Computed values

When V5Si4 (space group No. 92) is calculated with DFT (PBEsol), the unit cell volume (Z = 4) is 465.8 Å³ and the volume per atom is 12.94 Å³.
When Hg2SnF6 (space group No. 148) is calculated with DFT (r2SCAN), the unit cell volume (hexagonal axes, Z = 3) is 451.4 Å³.
We ran r2SCAN+rVV10 on RbSbS2 (space group P-1) and found that its volume of the conventional unit cell is 468.5 Å³ and its number of atoms in the cell is 16.
We ran r2SCAN+D3(BJ) on H4MgCdO4 (space group No. 12) and found that its cell volume V is 175.9 Å³, its number of atoms in the cell is 20 and its volume per atom is 8.794 Å³.
We ran hybrid DFT (HSE06) on Sc2Cu2GeSn (space group No. 156) and found that its unit cell volume is 107.1 Å³ and its number of formula units Z is 1.
When barium titanium sulfide (space group No. 167) is calculated with r2SCAN+D3(BJ)-ATM, the unit-cell volume (hexagonal axes, 30 atoms) is 663.4 Å³.
We ran PET-MAD-S 1.6+D3(BJ) (machine-learned potential) on FrAgSnCl2F4 (space group No. 5) and found that its cell volume (Z = 2) is 447.3 Å³ and its volume per atom is 24.85 Å³.
When HInO2 (space group No. 31) is calculated with DFT (PBE), the volume of the unit cell is 83.37 Å³ and the number of formula units Z is 2.